Simulation summary

## Ba2NbO3N (Immm)
r²SCAN results
me*: 0.29 mₑ

## Cu3MnV4O14 (P1)
r2SCAN+U results
me*: 7.90 mₑ

## CuGaSi2O6 (R3), +2% biaxial strain in the (0001) plane
LDA results
me*: 0.37 mₑ

## NdBiO4 (P2/c)
r²SCAN results
me*: 0.45 mₑ